Computed values

EuMg₂Au [Cmcm, orthorhombic] | hybrid DFT (HSE06) | polycrystalline longitudinal sound velocity 3.194 km/s | polycrystalline transverse sound velocity 1.790 km/s | Debye temperature from elastic wave velocities 201.0 K